Calculated properties

r2SCAN run on Cs3(HSeO4)(SeO4) (space group P2_1/m) finished: rms displacement at 298 K (Se, a) = 0.130 Å, rms displacement at 298 K (Se, b) = 0.130 Å, rms displacement at 298 K (Se, c) = 0.129 Å, rms displacement at 298 K (O, a) = 0.168 Å, rms displacement at 298 K (O, b) = 0.172 Å, rms displacement at 298 K (O, c) = 0.169 Å
PBEsol run on SrNiPt3S5O3 (space group Cm) finished: formation energy = -0.69 eV/atom
r²SCAN+D3(BJ)-ATM+SOC run on Hf3S3Se2Te (space group R3) finished: hole mass (harmonic mean over directions) = 0.268 m_e
r²SCAN+U+rVV10 run on NaMg2MnBr8 (space group P2/m) finished: energy above hull = 85 meV/atom, density = 3.97 g/cm³
r2SCAN run on (0 1 0)-oriented Sc6Te3SeS2 surface (space group C2/m), film thickness 17.4 Å finished: density of states within about 0.2 eV of the Fermi level = 0.618 states/eV per atom
HSE06 run on La2CuTiO6 (space group C2/c) finished: theoretical least direct gap = 3.24 eV, density = 6.31 g/cm³, energy above competing phases = 75 meV/atom
r2SCAN run on CaNiZnSi2 (space group I-4m2) finished: field gradient Vzz (Ca) = 0.41 ×10²¹ V/m², field gradient's asymmetry (Ca) = 0.00, quadrupole coupling size (Ca) = 0.408 MHz, highest NQR line (Ca) = 0.088 MHz, field gradient Vzz (Ni) = 0.46 ×10²¹ V/m², field gradient's asymmetry (Ni) = 0.00
r2SCAN run on Zr3Te (space group I-4) finished: volume = 23.0 Å³/atom